DFT results

tetragonal Rb2SrRu2O7 (rubidium strontium ruthenium oxide) [I4/mmm] by r2SCAN -> electron effective mass for density of states calculations 0.96 m_0, Nc at 300 K 2.4e+19 cm^-3, energy offset of the next same-spin conduction band 0.02 eV, hole eff. mass 3.3 m_0, hole DOS effective mass 6.8 m_0, hole effective density of states (Nv) at 300 K 4.5e+20 cm^-3
monoclinic Sr2ScMoO6 (strontium scandium molybdenum oxide) [C2/m] by r²SCAN+U -> modulus of the scandium nuclear quadrupole coupling e²Qq/h 9.38 MHz, highest nuclear quadrupole resonance frequency of scandium 1.97 MHz, electric field gradient Vzz at Mo 6.80 ×10²¹ V/m², η of the EFG at Mo 0.18, modulus of the molybdenum nuclear quadrupole coupling e²Qq/h 3.62 MHz, highest nuclear quadrupole resonance frequency of molybdenum 1.08 MHz
monoclinic Ba2GeSb2 [C2/m], 121Sb Mössbauer effect by r²SCAN+rVV10 -> average isomer shift relative to InSb 0.06 mm/s
MgZnS2 [Pmc21], -3.6% uniaxial strain along [010] by PET-OMAD-S+D3(BJ) (machine-learned potential) -> energy relative to the unstrained structure 5.135 meV per atom, uniaxial normal stress (compression negative) -2.165 GPa